CuCoRhTi [Pmmm, #47] by MACE-MPA-0 (machine-learned potential) → bulk modulus B 199 GPa
AlGa2InAs4 [I-4, #82] by r2SCAN → bulk modulus B 70 GPa
Zn2Cd2Te3Se [C2, #5] by r2SCAN+rVV10 → bulk modulus B 50 GPa
YbH6S4O16 [P-1, #2] by r2SCAN+rVV10 → bulk modulus B 19 GPa
Al2CdCl8 [Pc, #7] by r2SCAN+rVV10 → bulk modulus B 14 GPa
Zn8Cd14Ag22S9 [P-4m2, #115] by r2SCAN → bulk modulus B 81 GPa
AlZr2Hf [P4/mmm, #123] by r2SCAN → bulk modulus B 104 GPa
La2Ir2Pt2P3 [I-4m2] by r2SCAN → bulk modulus B 166 GPa
Sn5RhSr [P4/mmm, #123] by r2SCAN → bulk modulus B 64 GPa
Ta2Mg2O7 [P-1, #2] by PBEsol → bulk modulus B 112 GPa
RhAsP [P21/c] by r2SCAN → bulk modulus B 162 GPa
SnHgCuAuTe4 [I-4, #82] by SevenNet-0 (machine-learned potential) → bulk modulus B 41 GPa
HoP5 [P2_1/m, #11] by r2SCAN → bulk modulus B 72 GPa
chalcopyrite GaLiTe2 by r2SCAN+rVV10 → bulk modulus B 32 GPa
Rh2CoTe4 [C2/m, #12] by r2SCAN → bulk modulus B 69 GPa
Mo2YSiC [Cmcm, #63] by r2SCAN → bulk modulus B 176 GPa